Calculated properties

## CuAlSn2P4 (I-4)
r2SCAN+rVV10 results
enthalpy of formation: -0.3 eV per atom

## cristobalite-type phosphorus oxynitride (I2_12_12_1)
r2SCAN meta-GGA results
valence-band separation Ev1 − Ev2: 1.81 eV

## MgTiIn2 (P4/mmm)
r2SCAN meta-GGA results
volume per atom: 20 Å³/atom

## SrCaNi4Sn2 (P-6m2)
r2SCAN meta-GGA results
hyperbolic bandwidth: 0.51 eV
mean interband ε″ (800–2500 nm): 8.6

## BaPtGa2 (Cmcm)
r2SCAN meta-GGA results
ε1 at 633 nm: -5.6
Im(ε) at 633 nm: 14

## CaPd3 (Pm-3m)
r2SCAN meta-GGA results
bare conduction-electron plasma energy Ep: 4.56 eV
lowest plasmon energy: 8.83 eV
localised surface plasmon Q factor (−ε1/ε2) for 633 nm light: 0.06
solar-weighted absorptance of an optically thick sample: 46 %
VLT (10 nm film): 29 %
mean interband ε″ (800–2500 nm): 18

## Nd10Au3As8O10 (I4/m)
r2SCAN meta-GGA results
intraband plasma frequency: 2.75 eV
rms electron group velocity at EF: 10.8 ×10⁵ m/s
ρ·λ: 70.0 ×10⁻¹⁶ Ω m²
min. plasma freq.: 0.13 eV
largest principal value of ωp: 3.37 eV
resistivity–mean free path product along the best axis: 46.7 ×10⁻¹⁶ Ω m²

## lead nickelate (R3c)
r2SCAN+U shifted to the HSE06 gap results
calculated offset of the absorption onset above the band gap: 0.31 eV
lowest photon energy with direct absorption coefficient α_dir ≥ 10 μm⁻¹: 2.46 eV
α_dir(589 nm): 6.4 per μm
η_max of an ideal 0.5 μm thick solar cell (direct transitions only): 23.0 %

## SnAs2O4 (P21/c)
r2SCAN meta-GGA results
enthalpy of formation: -1.3 eV per atom

## Mg2SnGeO6 (C2/m), m/n superlattice, m = 1, n = 1
HSE06 hybrid DFT results
photon energy at which the absorption coefficient reaches 10 μm⁻¹: 5.542 eV
optical reflectance for 589 nm light: 9.187 %
index of refraction n for 589 nm light: 1.870
extinction coefficient at 589 nm: 0.000
index of refraction n for 193 nm light: 2.093
extinction coefficient at 193 nm: 0.260

## Hf3TaAl2C2 (P3m1), Zr_{Hf} defect (site 2 of 3), 1 of 12 replaced
DFT (PBEsol) results
energy of substitution: 0.1 eV

## Ac2CdTcO6 (C2/m)
r2SCAN meta-GGA results
valence-band separation Ev1 − Ev2 within the VBM spin channel: 0.04 eV

## GdTaB4 (211) (Pbam)
r2SCAN meta-GGA results
electron work function: 3.8 eV

## Ni6Pt5Cu (Immm)
r2SCAN meta-GGA results
slope of ln(magnetic moment) vs. ln(volume): 1.13
B: 224 GPa

## CaAg2SiSeS3 (P1)
TM results
remark: doubtful: it relaxed to a cell whose proportions differ from the given one's by over 8%
alloy formation enthalpy from the I222 parent compounds CaAg2SiSe4 and CaAg2SiS4: 2.378 meV atom⁻¹

## Te2As2S (R-3m), at 1 GPa
r2SCAN+D3(BJ) results
calculated energy gap: 0.7 eV

## Cs2K2ZnP2 (R-3m)
SevenNet-0 (machine-learned potential) results
bulk modulus: 13 GPa

## Zr2Co2Ga (C2/c)
r2SCAN meta-GGA results
intraband plasma frequency: 2.19 eV
rms electron group velocity at EF: 2.33 ×10⁵ m/s
ρ·λ: 26.6 ×10⁻¹⁶ Ω m²
min. plasma freq.: 1.82 eV
largest principal value of ωp: 2.36 eV
resistivity–mean free path product along the best axis: 23.8 ×10⁻¹⁶ Ω m²

## Sr2SnF8 (C2/m), free holes
r2SCAN+SOC results
Seebeck coefficient S at room temperature and doping concentration 1e+18 cm⁻³: 732 μV K⁻¹
Seebeck coefficient S at room temperature and doping concentration 1e+19 cm⁻³: 534 μV K⁻¹
Seebeck coefficient S at room temperature and doping concentration 1e+20 cm⁻³: 334 μV K⁻¹
Seebeck coefficient S at room temperature and doping concentration 1e+21 cm⁻³: 122 μV K⁻¹

## B3 beryllium telluride
r2SCAN meta-GGA results
avg. Bader charge (Be): 1.55 e
avg. Bader charge (Te): -1.55 e

## C2H6Br5SeTa (Cmc2_1), ε_biax = +0.8% in the (100) plane
optB88-vdW results
directionally averaged hole effective mass (harmonic mean): 2.474 m_0

## niobium oxytrifluoride (P2_12_12_1)
r2SCAN meta-GGA results
dominant Raman mode frequency: 722 cm^-1
strongest Raman peak area as % of total spectral area: 36
differential Raman cross section per unit volume of the strongest line: 580 ×10⁻⁹ per cm per sr
Raman efficiency (total): 1600 ×10⁻⁹ per cm per sr
mean optical dielectric constant: 3.09

## NaTi5Se8 (C2/m), (100) surface, ending in Se over Ti
r2SCAN meta-GGA results
on-site magnetic moment μ of the outermost Ti atoms: 0.35 Bohr magnetons

## ilmenite-type MnSnO3 (R-3), double counting: following, bands: pbesol, kelvin: 600
PBEsol+DMFT at 600 K with no U on the anions results
magnetic-ion character at the poorer band edge in DMFT, set to 0 if gapless or if a wide band determines the gap: 0.00 %

## ordered Rb0.5Na0.5O3 (C2/m)
MACE-MPA-0 (machine-learned potential) results
remark: doubtful: it relaxed to a cell whose proportions differ from the given one's by over 8%
volume per atom: 17 Å³/atom

## barentsite (Na7Al(CO3)2(HCO3)2F4)
r2SCAN meta-GGA results
avg. Bader charge (Na): 0.90 e
avg. Bader charge (Al): 2.63 e
avg. Bader charge (H): 0.65 e
avg. Bader charge (C): 2.36 e
avg. Bader charge (O): -1.34 e
avg. Bader charge (F): -0.89 e

## Hf3Zr3C2N4 (P3m1), neutral Zr vacancy (site 3 of 3), 36-atom cell, from the pure elements
r2SCAN meta-GGA results
ΔEf: 4.8 eV

## Ag2GeS3 (Cmc2_1), P_{S} defect, 4a site at x = 0, y = 0.36, z = 0.83, growth conditions giving the lowest defect formation energy
r2SCAN with HSE06 band edges results
remark: further charges may be stable
formation energy E_f of the defect with charge +1 for a Fermi level at the top of the valence band: 0.94 eV
formation energy E_f of the defect with charge -1 for a Fermi level at the top of the valence band: 1.32 eV

## CsAuClF2 (C2/m)
HSEsol results
remark: doubtful
directionally averaged hole effective mass (harmonic mean): 3.136 m_0

## BaZnCm2O5 (I4/mcm)
r2SCAN meta-GGA results
valence-band separation Ev1 − Ev2 within the VBM spin channel: 0.24 eV

## Ba3Al10TiO20 (C2/m)
r2SCAN meta-GGA results
density of states effective mass for electrons: 8.3 m_0
conduction band effective density of states Nc at room temperature: 6e+20 per cm³
energy difference between the first and second conduction bands: 0.19 eV
mh: 4.6 m_0
density-of-states mass md* for holes: 5.2 m_0
effective density of states in the valence band at room temperature: 3e+20 per cm³

## YNiIn2 (Cmcm)
r2SCAN meta-GGA results
Y-4d N(EF) per eV per Y atom: 0.67
Ni-3d N(EF) per eV per Ni atom: 0.31
In-5s N(EF) per eV per In atom: 0.024
In-5p N(EF) per eV per In atom: 0.26